DFT results

compound  symmetry  system  theory  remark  result
Cu(111) bonded to W<sub>2</sub>C(101)  -  -  r2SCAN+rVV10  -  W<sub>sep</sub> 3.44 J m-2; work of adhesion (capped at twice the metal surface energy) 3.44 J m-2; interfacial distance 1.76 Å
NaLi<sub>2</sub>Ba<sub>4</sub>AgB<sub>4</sub>S<sub>12</sub>  No. 7  -  HSE06  -  total magnetic moment per atom 0.00 μ_B/atom
CrNi<sub>6</sub>Au intermetallic  No. 123  -  r2SCAN  -  modulus of elasticity in shear 88.5 GPa; modulus of elasticity 230 GPa; transverse contraction ratio 0.30; mass density 10.7 g/cm3; K 189 GPa; A<sub>U</sub> 0.78
MgYPd<sub>4</sub>Sn<sub>2</sub> intermetallic  No. 166  (10-10) face, 4.0 Å slab  r2SCAN  -  nearest-neighbor distance averaged over all atoms 2.653 Å; film thickness t from the outermost nuclear positions 3.084 Å; closest atom–atom distance 2.499 Å
rock-salt AlN  -  -  Meep, on r2SCAN with the gap of HSE06  -  zone efficiency of a planar lens at 365 nm 69.2 %
SrO2  C2/c  Cl on O's site  r2SCAN with HSE06 band edges  -  PL band width W(300 K) for electron capture by the 0 state 0.66 eV
manganese nickel phosphide (MnNiP)  No. 189  -  r2SCAN  -  rms vibrational amplitude of manganese in the c direction at 298 K 0.072 Å; rms vibrational amplitude of manganese in a direction perpendicular to c at 298 K 0.077 Å; rms vibrational amplitude of nickel in the c direction at 298 K 0.078 Å; rms vibrational amplitude of nickel in a direction perpendicular to c at 298 K 0.068 Å; rms vibrational amplitude of phosphorus in the c direction at 298 K 0.069 Å; rms vibrational amplitude of phosphorus in a direction perpendicular to c at 298 K 0.067 Å
Mn<sub>3</sub>SbTe<sub>3</sub> (11-20) surface  No. 176  outermost layer a half-occupied layer of Sb, subsurface Mn  r2SCAN+rVV10  -  change in distance of the outermost Sb atoms from the slab midplane on relaxation 0.05 Å
Pb<sub>2</sub>Fe(CN)<sub>6</sub>  No. 147  -  r2SCAN+rVV10  -  volume per atom 15.4 Å^3/atom
C<sub>22</sub>I<sub>14</sub>  No. 12  -  SCAN+rVV10  doubtful: it includes the strain energy of another functional's geometry  E<sub>f</sub> 0.38 eV/atom
AlInN<sub>2</sub>(010) [Pmc2<sub>1</sub>] [wurtzite (10-10)]/CaHBr(001) [P4/nmm] heterojunction  -  -  r2SCAN+rVV10 with HSE06 band edges  -  valence band offset ΔE<sub>v</sub> (positive if lower in CaHBr) 1.90 eV; conduction band offset ΔE<sub>c</sub> (positive if lower in CaHBr) -0.737 eV
HfZr2Pt9  P4/mmm  -  r2SCAN  -  modulus of elasticity in shear 114 GPa; modulus of elasticity 296 GPa; transverse contraction ratio 0.30; mass density 18.1 g/cm3; K 245 GPa; A<sub>U</sub> 0.15